Compound  Space group  Case  Theory  Remark  Formation energy [eV]
LiBiO3  Pccn  neutral Bi vacancy, Bi-rich  r2SCAN  -  7.84
Ba3In3Ga2  P63/mmc  neutral In-on-Ga antisite, 32-atom cell, from the pure elements  vdW-DF  doubtful: it includes the strain energy of another functional's geometry  0.17
Sc6Si2Te3Se  P-1, No. 2  neutral Te on the Sc site (next to 1 Se, 2 Si and 3 Te), 36-atom cell, from the pure elements  r²SCAN+SOC  doubtful: it includes the strain energy of another functional's geometry  2.99
ZrTiSi  P31m  neutral Si-on-Ti antisite, 27-atom cell, from the pure elements  r²SCAN-L  doubtful: it includes the strain energy of another functional's geometry  1.04
La2RuPt3P4  P-4m2, No. 115  neutral interstitial P, 30-atom cell, from the pure elements  PBEsol  -  2.00
PbTi2O5  Pmmn  neutral O vacancy (2-fold site), 32-atom cell, from the pure elements  LDA  doubtful: it includes the strain energy of another functional's geometry  5.85
Sc2AuAl3  R-3m, No. 166  neutral Al on the Sc site, 24-atom cell, from the pure elements  r²SCAN+SOC  doubtful: it includes the strain energy of another functional's geometry  1.85
CuPbAsS3  Pmn21  neutral As vacancy (site 2 of 2), 24-atom cell, from the pure elements  PBEsol  doubtful  2.46
CsLiMgS2  I-4m2, No. 119  neutral Cs monovacancy, 25-atom cell, from the pure elements  PET-OMat-S (machine-learned potential)  -  2.98
MgPd5Ga2  I4/mmm, No. 139  neutral Mg on the Ga site, 32-atom cell, from the pure elements  r2SCAN  -  -0.06
Zr2NbC3  P-3m1, No. 164  neutral C monovacancy, C-rich  r2SCAN  -  0.64
Y2CuZnAs2O2  P-4m2, No. 115  neutral Zn monovacancy, 32-atom cell, from the pure elements  PET-OMat-S (machine-learned potential)  -  1.51